{"formula": "KBaMnO4", "sg": "Pnma", "xc": "r²SCAN+U shifted to the HSE06 gap", "direct absorption edge (α = 1 μm⁻¹) [eV]": 3.59, "theoretical absorption onset energy minus bandgap [eV]": 0.09, "direct absorption edge (α = 10 μm⁻¹) [eV]": 3.81, "α_direct at λ = 589 nm [per μm]": 0.00, "theoretical maximum power conversion efficiency of a 0.5 μm thick solar cell from direct absorption [%]": 0.9}
{"formula": "KAuCO3", "sg": "Ibca", "xc": "r²SCAN shifted to the HSE06 gap", "direct absorption edge (α = 1 μm⁻¹) [eV]": 3.82, "theoretical absorption onset energy minus bandgap [eV]": 0.62, "direct absorption edge (α = 10 μm⁻¹) [eV]": 3.88, "α_direct at λ = 589 nm [per μm]": 0.00, "theoretical maximum power conversion efficiency of a 0.5 μm thick solar cell from direct absorption [%]": 0.2}
{"formula": "SiOF2", "sg": "P21", "xc": "r²SCAN+rVV10 shifted to the HSE06 gap", "direct absorption edge (α = 1 μm⁻¹) [eV]": 9.70, "theoretical absorption onset energy minus bandgap [eV]": 0.84, "direct absorption edge (α = 10 μm⁻¹) [eV]": 10.49, "α_direct at λ = 589 nm [per μm]": 0.00, "theoretical maximum power conversion efficiency of a 0.5 μm thick solar cell from direct absorption [%]": 0.0}
{"formula": "KBe2VF8", "sg": "R-3", "xc": "r²SCAN+U shifted to the HSE06 gap", "direct absorption edge (α = 1 μm⁻¹) [eV]": 6.02, "theoretical absorption onset energy minus bandgap [eV]": 2.20, "direct absorption edge (α = 10 μm⁻¹) [eV]": 7.41, "α_direct at λ = 589 nm [per μm]": 0.00, "theoretical maximum power conversion efficiency of a 0.5 μm thick solar cell from direct absorption [%]": 0.0}
{"formula": "CsAc2F7", "sg": "Cmmm", "xc": "r²SCAN shifted to the HSE06 gap", "direct absorption edge (α = 1 μm⁻¹) [eV]": 7.81, "theoretical absorption onset energy minus bandgap [eV]": 0.17, "direct absorption edge (α = 10 μm⁻¹) [eV]": 9.80, "α_direct at λ = 589 nm [per μm]": 0.00, "theoretical maximum power conversion efficiency of a 0.5 μm thick solar cell from direct absorption [%]": 0.0}
{"formula": "RbKV2Br8", "sg": "R-3", "xc": "r²SCAN+U+rVV10 shifted to the HSE06 gap", "direct absorption edge (α = 1 μm⁻¹) [eV]": 3.25, "theoretical absorption onset energy minus bandgap [eV]": 0.03, "direct absorption edge (α = 10 μm⁻¹) [eV]": 3.39, "α_direct at λ = 589 nm [per μm]": 0.00, "theoretical maximum power conversion efficiency of a 0.5 μm thick solar cell from direct absorption [%]": 2.2}
{"formula": "Pr3GeO5(PO4)", "sg": "P21/c", "xc": "r²SCAN shifted to the HSE06 gap", "remark": "4f levels left out", "direct absorption edge (α = 1 μm⁻¹) [eV]": 6.70, "theoretical absorption onset energy minus bandgap [eV]": 0.19, "direct absorption edge (α = 10 μm⁻¹) [eV]": 6.97, "α_direct at λ = 589 nm [per μm]": 0.00, "theoretical maximum power conversion efficiency of a 0.5 μm thick solar cell from direct absorption [%]": 0.0}
{"formula": "ThNI", "sg": "P4/nmm", "xc": "r²SCAN+rVV10 shifted to the HSE06 gap", "direct absorption edge (α = 1 μm⁻¹) [eV]": 4.35, "theoretical absorption onset energy minus bandgap [eV]": 0.64, "direct absorption edge (α = 10 μm⁻¹) [eV]": 4.63, "α_direct at λ = 589 nm [per μm]": 0.00, "theoretical maximum power conversion efficiency of a 0.5 μm thick solar cell from direct absorption [%]": 0.0}
{"formula": "LaNpBr6", "sg": "P-6", "xc": "r²SCAN+rVV10 shifted to the HSE06 gap", "direct absorption edge (α = 1 μm⁻¹) [eV]": 3.86, "theoretical absorption onset energy minus bandgap [eV]": 0.08, "direct absorption edge (α = 10 μm⁻¹) [eV]": 5.88, "α_direct at λ = 589 nm [per μm]": 0.00, "theoretical maximum power conversion efficiency of a 0.5 μm thick solar cell from direct absorption [%]": 0.1}
{"formula": "C10H6Cl6CoN2", "sg": "P-4b2", "xc": "r²SCAN+rVV10 shifted to the HSE06 gap", "direct absorption edge (α = 1 μm⁻¹) [eV]": 4.35, "theoretical absorption onset energy minus bandgap [eV]": 0.36, "α_direct at λ = 589 nm [per μm]": 0.00, "theoretical maximum power conversion efficiency of a 0.5 μm thick solar cell from direct absorption [%]": 0.0}
{"formula": "TlSrLaBr6", "sg": "P-31c", "xc": "r²SCAN+rVV10 shifted to the HSE06 gap", "direct absorption edge (α = 1 μm⁻¹) [eV]": 4.97, "theoretical absorption onset energy minus bandgap [eV]": 0.41, "direct absorption edge (α = 10 μm⁻¹) [eV]": 5.25, "α_direct at λ = 589 nm [per μm]": 0.00, "theoretical maximum power conversion efficiency of a 0.5 μm thick solar cell from direct absorption [%]": 0.0}
{"formula": "Li2FeP2O7", "sg": "P21", "xc": "r²SCAN+U shifted to the HSE06 gap", "direct absorption edge (α = 1 μm⁻¹) [eV]": 5.71, "theoretical absorption onset energy minus bandgap [eV]": 1.53, "direct absorption edge (α = 10 μm⁻¹) [eV]": 6.63, "α_direct at λ = 589 nm [per μm]": 0.00, "theoretical maximum power conversion efficiency of a 0.5 μm thick solar cell from direct absorption [%]": 0.0}
{"formula": "PbV2Cl6", "sg": "P-31m", "xc": "r²SCAN+U+rVV10 shifted to the HSE06 gap", "direct absorption edge (α = 1 μm⁻¹) [eV]": 3.51, "theoretical absorption onset energy minus bandgap [eV]": 0.13, "direct absorption edge (α = 10 μm⁻¹) [eV]": 3.79, "α_direct at λ = 589 nm [per μm]": 0.00, "theoretical maximum power conversion efficiency of a 0.5 μm thick solar cell from direct absorption [%]": 1.2}
{"formula": "NaBrO4·H2O", "sg": "C2/c", "xc": "r²SCAN shifted to the HSE06 gap", "direct absorption edge (α = 1 μm⁻¹) [eV]": 6.14, "theoretical absorption onset energy minus bandgap [eV]": 0.47, "direct absorption edge (α = 10 μm⁻¹) [eV]": 6.93, "α_direct at λ = 589 nm [per μm]": 0.00, "theoretical maximum power conversion efficiency of a 0.5 μm thick solar cell from direct absorption [%]": 0.0}
{"formula": "SrNi2(AsO4)2·2H2O", "sg": "C2/m", "xc": "r²SCAN+U shifted to the HSE06 gap", "direct absorption edge (α = 1 μm⁻¹) [eV]": 5.64, "theoretical absorption onset energy minus bandgap [eV]": 0.64, "direct absorption edge (α = 10 μm⁻¹) [eV]": 6.28, "α_direct at λ = 589 nm [per μm]": 0.00, "theoretical maximum power conversion efficiency of a 0.5 μm thick solar cell from direct absorption [%]": 0.0}
{"formula": "m-HfO2", "xc": "r²SCAN shifted to the HSE06 gap", "direct absorption edge (α = 1 μm⁻¹) [eV]": 5.78, "theoretical absorption onset energy minus bandgap [eV]": 0.09, "direct absorption edge (α = 10 μm⁻¹) [eV]": 6.55, "α_direct at λ = 589 nm [per μm]": 0.00, "theoretical maximum power conversion efficiency of a 0.5 μm thick solar cell from direct absorption [%]": 0.0}
{"formula": "Tm4Si2O7S3", "sg": "I41/amd", "xc": "r²SCAN shifted to the HSE06 gap", "remark": "4f levels left out", "direct absorption edge (α = 1 μm⁻¹) [eV]": 4.01, "theoretical absorption onset energy minus bandgap [eV]": 0.36, "direct absorption edge (α = 10 μm⁻¹) [eV]": 4.54, "α_direct at λ = 589 nm [per μm]": 0.00, "theoretical maximum power conversion efficiency of a 0.5 μm thick solar cell from direct absorption [%]": 0.0}
{"formula": "KCaCdBr5", "sg": "C2/c", "xc": "r²SCAN+rVV10 shifted to the HSE06 gap", "direct absorption edge (α = 1 μm⁻¹) [eV]": 4.62, "theoretical absorption onset energy minus bandgap [eV]": 0.06, "direct absorption edge (α = 10 μm⁻¹) [eV]": 5.22, "α_direct at λ = 589 nm [per μm]": 0.00, "theoretical maximum power conversion efficiency of a 0.5 μm thick solar cell from direct absorption [%]": 0.0}
{"formula": "C2H5LiS", "sg": "P21/c", "xc": "r²SCAN+rVV10 shifted to the HSE06 gap", "direct absorption edge (α = 1 μm⁻¹) [eV]": 4.77, "theoretical absorption onset energy minus bandgap [eV]": 0.29, "direct absorption edge (α = 10 μm⁻¹) [eV]": 5.54, "α_direct at λ = 589 nm [per μm]": 0.00, "theoretical maximum power conversion efficiency of a 0.5 μm thick solar cell from direct absorption [%]": 0.0}
{"formula": "Cs3LaTm2Se6", "sg": "C2/m", "xc": "r²SCAN+rVV10 shifted to the HSE06 gap", "remark": "4f levels left out", "direct absorption edge (α = 1 μm⁻¹) [eV]": 3.27, "theoretical absorption onset energy minus bandgap [eV]": 0.57, "direct absorption edge (α = 10 μm⁻¹) [eV]": 3.43, "α_direct at λ = 589 nm [per μm]": 0.00, "theoretical maximum power conversion efficiency of a 0.5 μm thick solar cell from direct absorption [%]": 2.1}
{"formula": "CsRbGeO2Se", "sg": "C2/m", "xc": "r²SCAN+rVV10 shifted to the HSE06 gap", "direct absorption edge (α = 1 μm⁻¹) [eV]": 4.06, "theoretical absorption onset energy minus bandgap [eV]": 0.22, "direct absorption edge (α = 10 μm⁻¹) [eV]": 5.25, "α_direct at λ = 589 nm [per μm]": 0.00, "theoretical maximum power conversion efficiency of a 0.5 μm thick solar cell from direct absorption [%]": 0.1}
{"formula": "C2H2F5N3S", "sg": "P21/c", "xc": "r²SCAN+rVV10 shifted to the HSE06 gap", "direct absorption edge (α = 1 μm⁻¹) [eV]": 6.33, "theoretical absorption onset energy minus bandgap [eV]": 0.35, "direct absorption edge (α = 10 μm⁻¹) [eV]": 6.69, "α_direct at λ = 589 nm [per μm]": 0.00, "theoretical maximum power conversion efficiency of a 0.5 μm thick solar cell from direct absorption [%]": 0.0}
{"formula": "Ba3SrTi4O12", "sg": "I4mm", "xc": "r²SCAN shifted to the HSE06 gap", "direct absorption edge (α = 1 μm⁻¹) [eV]": 3.79, "theoretical absorption onset energy minus bandgap [eV]": 0.47, "direct absorption edge (α = 10 μm⁻¹) [eV]": 4.18, "α_direct at λ = 589 nm [per μm]": 0.00, "theoretical maximum power conversion efficiency of a 0.5 μm thick solar cell from direct absorption [%]": 0.3}
{"formula": "C2H8Cl3CuN", "sg": "C2/c", "xc": "r²SCAN+rVV10 shifted to the HSE06 gap", "direct absorption edge (α = 1 μm⁻¹) [eV]": 3.01, "theoretical absorption onset energy minus bandgap [eV]": 0.13, "direct absorption edge (α = 10 μm⁻¹) [eV]": 3.13, "α_direct at λ = 589 nm [per μm]": 0.00, "theoretical maximum power conversion efficiency of a 0.5 μm thick solar cell from direct absorption [%]": 4.6}